Computed values

LaAlTe2 (Pm) | r²SCAN+rVV10 and r²SCAN | max. thickness-shear k²: 3.7 % | maximum effective transverse piezoelectric coefficient e_31,f: 0.64 C/m² | highest piezoelectric harvester figure of merit: 1.9 GPa
La contact on AlN(0001) | r²SCAN | specific interfacial energy: 1.18 J m⁻²
TlHgO (C2/m), temperature: 300 | Boltzmann equation in PET-OMAD, on a structure that the potential relaxed and DFT didn't | relative weight of the Wigner coherence term in κ_lat at 300 K (BTE with an ML interatomic potential): 8.00 % | 4ph share of the total scattering rate of heat-carrying phonons at 300 K (phonon BTE with an ML potential): 15.0 % | MFP below which phonons contribute 50% of κ_lat at 300 K (ML potential, BTE): 7.6 nm | phonon thermal conductivity along a at 300 K from the BTE with MLIP force constants: 1.89 W m-1 K-1 | BTE-calculated LTC along the b axis at 300 K using a machine-learning force field (MLFF): 0.99 W m-1 K-1 | lattice thermal conductivity along the c axis at 300 K (BTE, MLIP): 1.12 W m-1 K-1
NaHoGeO4 (Pnma), at 300 K | r²SCAN | cutoff frequency for 50% of the phonon heat transport: 53 1/cm | cutoff frequency for 90% of the phonon heat transport: 130 1/cm